formula; space group; case; method; remark; result
monoclinic dibarium trisilicate; P21/c; N_O, site 4e at 0.5 0.65 0.71; r2SCAN with HSE06 band edges; -; luminescence band width at 300 K for capture of an electron by the defect with charge 0 0.84 eV
orthorhombic ordered In0.2Al0.8Sb; Imm2; V_Sb, site 2b at 0 0.5 0.22; r2SCAN+rVV10 with HSE06 band edges; further charges may be stable; luminescence band width at 300 K for capture of an electron by the defect with charge +1 0.27 eV
tetragonal yttrium oxyfluoride; -; Mg_Y; r2SCAN with HSE06 band edges; further charges may be stable; luminescence band width at 300 K for capture of an electron by the defect with charge 0 0.80 eV
triclinic calcium metagermanate; P-1; O_i; r2SCAN with HSE06 band edges; -; luminescence band width at 300 K for capture of an electron by the defect with charge -1 0.86 eV
pabstite (BaSnSi3O9); -; Sb_Sn; r2SCAN with HSE06 band edges; -; free-to-bound emission linewidth at 300 K (hole capture in charge state -1) 0.82 eV
triclinic bismuth niobate; P-1; Pb_Bi, site 2i at 0.27 0.12 0.63; r2SCAN with HSE06 band edges; -; luminescence band width at 300 K for capture of an electron by the defect with charge 0 0.54 eV
CaBi2HfO6; R3; La on Ca's site; r2SCAN with HSE06 band edges; -; free-to-bound emission linewidth at 300 K (hole capture in charge state -1) 0.55 eV
monoclinic ZnMo2O7; P21; H_i; r2SCAN with HSE06 band edges; -; free-to-bound emission linewidth at 300 K (hole capture in charge state 0) 0.65 eV
double perovskite Ba2ScTaO6; Fm-3m; V_O; r2SCAN with HSE06 band edges; further charges may be stable; free-to-bound emission linewidth at 300 K (hole capture in charge state +1) 0.59 eV
dolomite CaMg(CO3)2; R-3; O vacancy; r2SCAN with HSE06 band edges; -; luminescence band width at 300 K for capture of an electron by the defect with charge +1 1.08 eV
CsErZnSe3; Cmcm; Zr on Er's site; r2SCAN+rVV10 with HSE06 band edges; -; free-to-bound emission linewidth at 300 K (hole capture in charge state 0) 0.32 eV
bismoclite (bismuth oxychloride); -; S_Cl; r2SCAN+rVV10 with HSE06 band edges; further charges may be stable; luminescence band width at 300 K for capture of an electron by the defect with charge 0 0.50 eV